First-principles data

ordered ZnSe₀.₈₇₅S₀.₁₂₅ [F4̄3m, cubic], S-on-Zn antisite defect (S_Zn), at (0.62, 0.62, 0.62) on a 16e lattice site by r²SCAN with HSE06 band edges (remark: further charges may be stable) → trap level E_t − E_v (+/0) 0.33 eV, trap depth E_c − E_t (+/0) 2.14 eV, trap level E_t − E_v (0/−) 1.58 eV, trap depth E_c − E_t (0/−) 0.89 eV, trap level E_t − E_v (−/2−) 1.60 eV, trap depth E_c − E_t (−/2−) 0.87 eV
AgZn₃ [Pm3̄m, cubic] by r²SCAN → total magnetic moment per atom 0.00 μB per atom
Nb₂Co₇ [C2/m, monoclinic], pressurized to 15 GPa by GGA-PBEsol → relative volume change -5.529 %
zinc silicate-IV, Rh substitutional on Si (Rh_Si) by r²SCAN, against HSE06's band edges → defect donor level below the conduction band edge 2.36 eV, acceptor CTL w.r.t. VBM 3.23 eV, distance of the deepest charge transition level from the closer band edge 2.29 eV
Ba₂Ga₂O₅ [Imma, orthorhombic] by r²SCAN → electron DOS mass m_de 0.24 m_0, electron effective density of states (Nc) at 300 K 3e+18 cm⁻³, energy of the next conduction band above the lowest one 2.60 eV, hole effective mass 2.0 m_0, valence band DOS mass 5.8 m_0, valence band effective density of states N_v at 300 K 3.5e+20 cm⁻³
ordered TiTe₀.₅Se₀.₅ [P2₁/c, monoclinic] by r²SCAN → volume per atom 20.2 Å^3/atom
Sc₂Mn₁₂Si₇ [P6̄, hexagonal] by r²SCAN → shear modulus of elasticity 67.4 GPa, tensile modulus 161 GPa, lateral contraction ratio ν 0.19, D_calc 5.30 g/cc, bulk modulus −V(∂P/∂V) 86.1 GPa, universal anisotropy index (5G_V/G_R + K_V/K_R − 6) 1.1
RbPd2S3 [R-3m] by HSE → computed minimum direct energy gap 1.81 eV
La4N2Se2S [C2/m] by GW (G₀W₀@r²SCAN) → computed band-gap energy 1.78 eV
Sr₂CuO₂(CO₃) [I4̄2m, tetragonal] by r²SCAN+U → enthalpy of formation -2.28 eV atom⁻¹
Ba₂CoTaO₆ [Fm3̄m, cubic] by GGA-PBEsol → D(E) averaged from about 0.4 eV below to about 0.4 eV above E_F 0.171 states/eV per atom
Pd₄NiAlP [P4/mmm, tetragonal] by PBEsol+DMFT → largest long-lived d-shell local moment in the paramagnetic state 0.102 μ_B, max. instantaneous d moment 0.986 μ_B
BaNi₃ [R3̄m, rhombohedral], uniaxial strain ε = -2% along [0001] by r²SCAN → lowest zone-center optical phonon frequency (negative if imaginary) 46.60 cm-1
Y₂MgPdO₆ [P2₁/c, monoclinic] by r²SCAN → electron DOS mass m_de 5.5 m_0, electron effective density of states (Nc) at 300 K 3.2e+20 cm⁻³, energy of the next conduction band above the lowest one 0.00 eV, hole effective mass 2.6 m_0, valence band DOS mass 4.8 m_0, valence band effective density of states N_v at 300 K 2.6e+20 cm⁻³
SrZnAsF [P4/nmm, tetragonal] by HSE → computed minimum direct energy gap 1.51 eV, computed energy gap including spin-orbit interaction 1.40 eV
β-(AlₓGa₁₋ₓ)₂O₃ (x = 0.25)/β-(AlₓGa₁₋ₓ)₂O₃ (x = 0.75) on β-Al₀.₅Ga₁.₅O₃(001) by a dielectric-dependent hybrid + spin-orbit coupling → conduction-band edge of the second layer above that of the first layer 0.936 eV, computed band gap of the first layer 5.55 eV, computed band gap of the second layer 6.75 eV
Ba24YSc23O60 [Pm] by HSE → computed band-gap energy 4.17 eV
film of cubic MgAl₂O₄ (100) on tetragonal Cu₂CdGeSe₄ (001) by r²SCAN+rVV10 → shortest nearest-neighbor distance across the interface 1.89 Å
Ti₂Zr₄N₃ [Cm, monoclinic] by PET-OMAD-S (machine-learned potential) → lowest zone-center optical phonon frequency (negative if imaginary) 141.1 cm-1
La2Rh3PdAs4 [P-4m2] by r²SCAN → nearest-neighbour bond length d(Rh–As) 2.46 Å, nearest-neighbour bond length d(Pd–As) 2.57 Å, nearest-neighbour bond length d(La–As) 3.26 Å
In₃Ga₂AlSb₆ [P3m1, trigonal] by PET-MAD-S 1.6 (machine-learned potential) → lowest zone-center optical phonon frequency (negative if imaginary) 25.31 cm-1, mean κ_lat (T = 300 K) 9.553 W m-1 K-1, phonon thermal conductivity κ_ph in the plane normal to c at 300 K 11.10 W m-1 K-1, c-axis phonon thermal conductivity κ_ph at T = 300 K 6.458 W m-1 K-1, Tr(κ_L)/3 at 300 K with zero isotopic mass variance 9.658 W m-1 K-1
CuGaSnSe₄ [I4̄, tetragonal] by r²SCAN+rVV10 and r²SCAN → wavenumber of the most intense Raman band 180 cm-1, area % of the strongest Raman peak 37, Raman scattering efficiency of the most intense mode 20000 ×10⁻⁹ per cm per sr, sum of the scattering efficiencies of all Raman lines 55000 ×10⁻⁹ per cm per sr, orientationally averaged clamped-ion permittivity 9.17
NaAcNbN3 [C2/c] by r²SCAN → nearest-neighbour bond length d(Nb–N) 1.98 Å, nearest-neighbour bond length d(Na–N) 2.35 Å, nearest-neighbour bond length d(Ac–N) 2.76 Å
ordered Ba₀.₅Ca₀.₅O₂ [Cmmm, orthorhombic], m/n superlattice, m = 1, n = 1 by B1WC → computed band-gap energy 3.98 eV